Al3ZnSr in Cmcm was studied in DFT (r2SCAN), where its plasma frequency equals 4.62 eV, its rms Fermi velocity equals 8.13 ×10⁵ m/s, its resistivity times mean free path equals 20.4 ×10⁻¹⁶ Ω m², its lowest plasma frequency equals 2.62 eV, its highest plasma frequency equals 5.52 eV and its resistivity times mean free path along best axis equals 15.3 ×10⁻¹⁶ Ω m².
BiSnK2 in Pbcm was studied in r2SCAN+rVV10, where its electrons per atom (filled shells, Bi 6s) equals 1.8, its band centre from the Fermi level (filled shells, Bi 6s) equals -11.09 eV, its electrons per atom (filled shells, Bi 6p) equals 4.0 and its band centre from the Fermi level (filled shells, Bi 6p) equals -2.25 eV.
Al4CuPtCa2 in Amm2 was studied in DFT (r2SCAN), where its bulk modulus equals 64 GPa.
L21 InAg2Pr was studied in PBEsol+SOC (remark: not the ground state), where its density of states within about 0.2 eV of the Fermi level equals 2.205 states/eV per atom, its largest spin moment on one atom equals 1.926 μB and its largest orbital moment on one atom, in size equals 1.870 μB.
Au3W in Pmmn (uniaxially strained by +1.5% along [010]) was studied in DFT (r2SCAN), where its density of states within about 0.2 eV of the Fermi level equals 1.029 states/eV per atom, its energy relative to the unstrained cell equals 1.221 meV/atom and its uniaxial stress, positive in tension equals 1.516 GPa.
Within r2SCAN with HSE06 band edges, In on Ag's site in AgAuIn2O4 in P-6m2 (in equilibrium with the phases into which the crystal would decompose) (remark: further charges may be stable) is found to have a formation energy with Fermi level at valence band top (charge 0) of 3.41 eV.
Within hybrid DFT (HSE06), tetragonal TiBaO3 in P4mm is found to have an electronic permittivity of 4.91, a lowest optical vibration at Γ of -122 cm⁻¹ and a highest vibration at Γ, with the longitudinal shift of 773 cm⁻¹. Experimentally, TiBaO3 (P4mm) has an electronic permittivity of 5.4.
OsBa3O7 in P4/mbm was studied in DFT (r2SCAN), where its formation energy equals -2.2 eV/atom.
Cd2CuK3F9 in C2/m was studied in DFT (r2SCAN), where its energy above hull equals 26 meV/atom, its cohesive energy equals 3.67 eV/atom and its density equals 4.16 g/cm³.
Li5RuO4 in C2/m was studied in DFT (r2SCAN), where its shear modulus equals 50 GPa and its Young's modulus equals 126 GPa.
Within DFT-LDA, C18H10S2 in P21/c is found to have a formation energy of 0.0 eV/atom.
calciotantite (Ta4CaO11) was studied in DFT (r2SCAN), where its mean Bader charge (Ca) equals 1.67 e, its mean Bader charge (Ta) equals 3.07 e and its mean Bader charge (O) equals -1.27 e.
TaIr12In3B2 in P-4m2 was studied in DFT (r2SCAN), where its density equals 18.20 g/cm³, its energy above competing phases equals 6 meV/atom, its cohesive energy equals 6.60 eV/atom and its states at Fermi level equals 0.39 per eV per atom.
Within r2SCAN+rVV10, UCuCsTe3 in Cmcm is found to have a shear modulus of 15.4 GPa, a Young's modulus of 38.6 GPa, a Poisson ratio of 0.25, a density of 6.52 g/cm³, a hydrostatic bulk modulus of 24.0 GPa and a universal anisotropy index of 1.1.
Within r2SCAN+rVV10, the (010) surface of double perovskite NiMnIn2O6 (5.3 Å thick layer) is found to have a surface ionization energy of 6.0 eV.
Within DFT (r2SCAN), AuIrLa3 in P-1 is found to have an electrons per atom (filled shells, Au 5d) of 9.6 and a band centre from the Fermi level (filled shells, Au 5d) of -4.87 eV.
AlZnFe2 in I-4m2 was studied in DFT-LDA, where its density of states within about 0.2 eV of the Fermi level equals 0.807 states/eV per atom, its mean Fermi velocity equals 3.144 10⁵ m/s, its spin polarisation near the Fermi level equals -40.02 % and its largest spin moment on one atom equals 2.081 μB.
Within DFT (r2SCAN), half-Heusler NiTiSb is found to have a magnetic moment of 0.0 μB/atom.
Within DFT-LDA, Cu2GeSe3 in P31m is found to have a density of states within about 0.4 eV of the Fermi level of 0.440 states/eV per atom and an energy relative to the Imm2 structure of 74.95 meV/atom.
Within GLLB-SC, SnGe3S8 in P-4 is found to have an electron effective mass of 0.58 m_e.
Holes in Ba2Ga2SiO7 in P21 was studied in r2SCAN + spin-orbit coupling (remark: The holes are so heavy that they may hop rather than move in bands, which the calculation assumes), where its Seebeck coefficient at 900 K (doping 1e+18 per cm³) equals 785 μV/K, its Seebeck coefficient at 900 K (doping 1e+19 per cm³) equals 587 μV/K, its Seebeck coefficient at 900 K (doping 1e+20 per cm³) equals 388 μV/K and its Seebeck coefficient at 900 K (doping 1e+21 per cm³) equals 183 μV/K.
La4Sb2Te in I-42d was studied in r2SCAN+rVV10, where its volume equals 32 Å³/atom.
Within r2SCAN + spin-orbit coupling, electrons in ZnSnAsP in I212121 (remark: The undoped crystal's own electrons and holes change the coefficient by 10 μV/K or more up to 10¹⁸ per cm³ at 900 K, and the second set's often at heavier doping and lower temperature too. Those values hang on the gap, and on giving electrons and holes the same relaxation time. r2SCAN usually makes a gap too narrow. HSE06 gives these bands a gap of 1.13 eV) is found to have a Seebeck coefficient at 900 K (doping 1e+18 per cm³) of -359 μV/K, a Seebeck coefficient at 900 K (doping 1e+19 per cm³) of -230 μV/K and a Seebeck coefficient at 900 K (doping 1e+20 per cm³) of -186 μV/K.
Ba3Pd4Zn2In2 in P-3m1 was studied in DFT (r2SCAN), where its interband ε2 (0.5 eV) equals 59, its interband ε2 (0.75 eV) equals 36, its interband ε2 (1 eV) equals 23, its interband ε2 (1.25 eV) equals 22, its interband ε2 (1.5 eV) equals 21 and its interband ε2 (2 eV) equals 14.
Pb2CsF5 in I4/mmm was studied in WC, where its lowest optical phonon at the zone centre (negative if imaginary) equals 39.65 cm⁻¹.
Within r2SCAN+U, the (010) surface of V4SrO10 in P-1 (VO2-terminated, with O beneath) is found to have a moment within spheres of topmost atoms (V) of 0.70 μB.
C32H28Co3N6O10 in P-1 was studied in r2SCAN+rVV10 shifted to the HSE06 gap, where its onset of direct absorption at 1 per μm equals 3.08 eV, its computed onset above band gap equals 0.10 eV, its onset of direct absorption at 10 per μm equals 5.68 eV, its direct absorption at 589 nm equals 0.00 per μm and its efficiency of an ideal solar cell 0.5 μm thick by direct absorption equals 2.8 %.
Within DFT (r2SCAN), LuLiSeTe in P3m1 is found to have a hole mass (harmonic mean over directions) of 0.353 m_e.
FeNb2Si2 in C2/m was studied in DFT (r2SCAN), where its volume equals 14 Å³/atom.
Within r2SCAN+rVV10, C9H7Mo2N7O6 in P-1 is found to have a mean Bader charge (Mo) of 2.76 e, a mean Bader charge (C) of 0.39 e, a mean Bader charge (O) of -0.94 e, a mean Bader charge (N) of -0.67 e and a mean Bader charge (H) of 0.19 e.
C11H5AuCl2F5N in P-1 was studied in r2SCAN+rVV10 shifted to the HSE06 gap, where its refractive index at long wavelengths equals 1.80, its electronic permittivity equals 3.22, its refractive index at 589 nm equals 1.85, its birefringence at long wavelengths equals 0.289, its birefringence at 589 nm equals 0.326 and its Abbe number equals 21.
Within HSE03, Fe2PbS4 in I4/m is found to have a bulk modulus of 17 GPa.